DFT results

With HSE03, we obtain for CaNi$_2$AgZn$_2$ (space group #164) (cell parameters taken from CaAu$_2$AgZn$_2$) a min. optical phonon freq. at Γ (imag. as negative) of 55.15 cm-1. Calculations on BaPd (space group #166) with r2SCAN meta-GGA (remark: doubtful) yield a min. optical phonon freq. at Γ (imag. as negative) of 48.50 cm-1, a 300 K lattice-scattering resistivity in the basal plane of 23.24 μΩ-cm, a phonon-limited electrical resistivity ρ$_c$ at 300 K of 21.74 μΩ-cm, an electron-phonon coupling parameter of 0.086 and an electron mean free path (EMFP) at 300 K of 31.22 nm.